DFT results

PBEsol predicts that Al3ReSc2Ti2 (I-4m2, tetragonal) has a unit cell volume of 266.0 Å³ and a number of formula units Z of 2.

PET-OMat-S (machine-learned potential) gives MnO (R-3m) (remark: doubtful) a unit cell volume (hexagonal axes, 6 atoms) of 69.01 Å³.